MoAs2 [C2/m], -1.6% biaxial strain in the (001) plane by r2SCAN meta-GGA → lowest optical phonon at the zone centre (negative if imaginary) 143.3 cm⁻¹
Ti2GeSi3 [Pmmn] by r2SCAN meta-GGA → mean linear thermal expansion at 300 K 9.6 ppm/K, mean linear thermal expansion from 300 to 1000 K 10.7 ppm/K, fully quasi harmonic thermal expansion at 300 K 10.0 ppm/K, mean Gruneisen parameter at 300 K 1.41, thermal pressure at 300 K 3.5 MPa/K, zero point swelling 0.64 % of volume
Ta4Nb4Rh [I4/mmm] by r2SCAN meta-GGA → absorption of a small sphere in water (400 to 700 nm) 13 μm²/μm³, absorption of a small sphere in water (700 to 1350 nm) 3.4 μm²/μm³
HfTiZnCu [P4mm] by DFT (PBEsol) → elastic Debye temperature 321.5 K
Y4PdAg3 [Pmm2] by r2SCAN meta-GGA → elastic constant (C11) 86.6 GPa, elastic constant (C12) 55.4 GPa, elastic constant (C13) 56.7 GPa, elastic constant (C22) 106 GPa, elastic constant (C23) 64.0 GPa, elastic constant (C33) 113 GPa
In4P3As [P3m1], +2.4% uniaxial strain along [0001] by DFT (PBEsol) → lowest optical phonon at the zone centre (negative if imaginary) 39.05 cm⁻¹
K2LaCeS4 [P2/m] by r2SCAN+rVV10 shifted to the HSE06 gap → onset of direct absorption at 1 per μm 3.09 eV, theoretical onset above band gap 0.08 eV, onset of direct absorption at 10 per μm 5.40 eV, direct absorption at 589 nm 0.00 per μm, efficiency of an ideal solar cell 0.5 μm thick by direct absorption 2.8 %
Cs3Cu2CdBr9 [P-3m1] by r2SCAN+U+rVV10 → mean Bader charge (Cs) 0.84 e, mean Bader charge (Cu) 0.74 e, mean Bader charge (Cd) 1.06 e, mean Bader charge (Br) -0.56 e
A-site-ordered perovskite NaCu3V4O12 by r2SCAN meta-GGA → log moment slope with log volume 2.01, hydrostatic bulk modulus 238 GPa
zinc-blende chromium nitride by r2SCAN meta-GGA → absorption of a small sphere in water (400 to 700 nm) 19 μm²/μm³, absorption of a small sphere in water (700 to 1350 nm) 4.9 μm²/μm³
Zn3S2Se [Cmc21], In incorporated on the Zn sublattice (site 3 of 3), 8.33% In by BLYP → theoretical widest gap near the Fermi level 1.375 eV, theoretical gap between filled and empty levels 0.000 eV
Ba2Ag4GeBi3 [P-4m2] by r2SCAN+rVV10 → plasma frequency 3.51 eV, rms Fermi velocity 5.66 ×10⁵ m/s, resistivity times mean free path 24.4 ×10⁻¹⁶ Ω m², lowest plasma frequency 2.34 eV, highest plasma frequency 3.96 eV, resistivity times mean free path along best axis 19.7 ×10⁻¹⁶ Ω m²
NaNbSeS [P63mc] by r2SCAN meta-GGA → field gradient Vzz (Na) -0.84 ×10²¹ V/m², field gradient's asymmetry (Na) 0.00, quadrupole coupling size (Na) 2.12 MHz, highest NQR line (Na) 1.06 MHz, field gradient Vzz (Nb) -3.71 ×10²¹ V/m², field gradient's asymmetry (Nb) 0.00
MnCrSe4 [P2/m] by r2SCAN+rVV10 → states at the Fermi level 0.33 per eV per atom
BaGa2Sn4 [Cmmm] by r2SCAN meta-GGA → absorption of a small sphere in water (400 to 700 nm) 11 μm²/μm³, absorption of a small sphere in water (700 to 1350 nm) 2.9 μm²/μm³
Cs2Gd2TeS3 [P3m1] by r2SCAN+rVV10 → nearest neighbours (Gd–S) 2.80 Å, nearest neighbours (Gd–Te) 3.07 Å, nearest neighbours (Cs–S) 3.48 Å
Sr2HfS4 [Pbam], +0.5% uniaxial strain along [010] by DFT (PBEsol) → volume 24 Å³/atom
Fe2Rh3Si [P-3m1] by r2SCAN meta-GGA → largest atomic moment 3.31 μB, magnetisation 0.00 T, size of the spin polarisation at Fermi level 0.00 %, lead of parallel spins over the best other order -70 meV per magnetic atom
Cs2LiBiCl6 [Fm-3m] by optB88-vdW → formation energy -1.9 eV/atom
CuAlSeS [I212121] by r2SCAN's bands fitted to HSE06's (with spin-orbit coupling) → band gap of the bands used, in HSE06 with spin-orbit coupling 2.62 eV
YAlCO [P63mc] by r2SCAN meta-GGA → volume 13 Å³/atom
Nb2CuZn [P4/mmm] by r2SCAN meta-GGA → field gradient Vzz (Nb) 3.96 ×10²¹ V/m², field gradient's asymmetry (Nb) 0.00, quadrupole coupling size (Nb) 30.6 MHz, highest NQR line (Nb) 5.10 MHz, field gradient Vzz (Cu) -3.09 ×10²¹ V/m², field gradient's asymmetry (Cu) 0.00
VFe4Pd [F-43m], on the lattice of NbFe4Pd by WC (remark: doubtful) → density of states within about 0.2 eV of the Fermi level 1.060 states/eV per atom, spin polarisation near the Fermi level -19.13 %, largest spin moment on one atom 2.134 μB
KVP2S7 [C2], at 300 K by r2SCAN meta-GGA → lattice thermal conductivity 0.56 W/(m K), isotopically pure lattice thermal conductivity 0.56 W/(m K), lattice thermal conductivity in 100 nm grains 0.55 W/(m K), lattice thermal diffusivity 0.38 mm²/s, isochoric heat capacity 1.47 MJ/(m³ K), heat capacity weighted anharmonic linewidth percent of frequency 6.2
Ce3Ga4Cl [I4/mcm] by r2SCAN meta-GGA → electrons per atom (filled shells, Ce 5d) 2.0, band centre from the Fermi level (filled shells, Ce 5d) -2.49 eV, electrons per atom (filled shells, Ce 4f) 1.2, band centre from the Fermi level (filled shells, Ce 4f) -0.48 eV, electrons per atom (filled shells, Ga 4s) 1.1, band centre from the Fermi level (filled shells, Ga 4s) -6.25 eV
BaSrCrAmO6 [C2/c] by r2SCAN+U → largest spin moment within a sphere 4.00 μB, best other order less best altermagnet -11 meV per magnetic atom
Pt2NiGe [Fmmm] by HSE06 + spin-orbit coupling → undoped conductivity over relaxation time (c, 300 K) 63 ×10¹⁸ per Ω m s, undoped conductivity over relaxation time (c, 600 K) 68 ×10¹⁸ per Ω m s, undoped conductivity over relaxation time (c, 900 K) 75 ×10¹⁸ per Ω m s
Bi3In5S12 [C2/m], Mg incorporated on the In sublattice, site 2c at 0 0 0.5, in the growth that favours it most by r2SCAN with HSE06 band edges (remark: further charges may be stable) → formation energy with Fermi level in mid gap 0.13 eV
Rb2LaPaTe4 [P2/m] by r2SCAN+rVV10 → states at the Fermi level per eV per atom of its element (La 5d) 0.31, states at the Fermi level per eV per atom of its element (La 4f) 0.045, states at the Fermi level per eV per atom of its element (Pa 6d) 0.47, states at the Fermi level per eV per atom of its element (Pa 5f) 1.11, states at the Fermi level per eV per atom of its element (Te 5s) 0.002, states at the Fermi level per eV per atom of its element (Te 5p) 0.037
Li7VAs4 [C2/c] by r2SCAN shifted to the HSE06 gap → refractive index at 589 nm (along b) 3.77, refractive index at 589 nm (at 16° from c) 3.97, refractive index at 589 nm (at 11° from a) 4.28
Hf2Ta2C3 [I4/mmm] by r2SCAN meta-GGA → resistivity at 300 K 55 μΩ cm
La2VNiO6 [R-3], +0.5% biaxial strain in the (0001) plane by r2SCAN meta-GGA (remark: not the ground state) → volume 12 Å³/atom